r2SCAN meta-GGA gives Li on Zn's site next to a vacancy of O in InGaZnO4 (P2/m) (an ordered alloy) a (+1/−1) transition level above the valence band of 1.91 eV. r2SCAN with HSE06 band edges predicts that Sr vacancy in Sr6SnO8 (Fm-3m) has a (+2/+1) double donor level above the valence band of 0.53 eV, a (+2/+1) double donor level below the conduction band of 3.44 eV, a (−1/−2) double acceptor level above the valence band of 1.66 eV and a (−1/−2) double acceptor level below the conduction band of 2.31 eV. HSE06 hybrid DFT gives a Pm(Ca) center in As6 Ca5 Sn2 (Pbam) (4g site at (0.13, 0.57, 0)) (remark: further charges may be stable; 4f levels left out) a (+1/0) donor level above the valence band of 0.80 eV and a (+1/0) donor level below the conduction band of 0.00 eV. HSE06 hybrid DFT gives As on Se's site in NaDySe2 (R-3m) (remark: further charges may be stable; 4f levels left out) a (0/−1) acceptor level above the valence band of 0.88 eV and a (0/−1) acceptor level below the conduction band of 1.74 eV.